Simulation summary

[r2SCAN meta-GGA] cubic CdCaSi (F4̄3m): unit cell volume = 297.1 Å³, number of atoms in the cell = 12